compound; experimental value; functional; remark; result
β-gallia-type Ga2O3(100) covered by Pt(111); Pt on Ga2O3 (β): Schottky barrier for electrons 1.01 eV (3e+17 carriers per cm³, n-type, ideality factor 1.07, I-V); r2SCAN+rVV10 with HSE06 band edges; -; Ec − EF at the interface 1.47 eV
Pt(100)/ScVO4(101); -; r2SCAN+rVV10 with HSE06 band edges; this method failed a lab check: a barrier's change between two metals on one substrate; "Ec − EF at the interface 1.08 eV; EF − Ev at the interface 3.06 eV"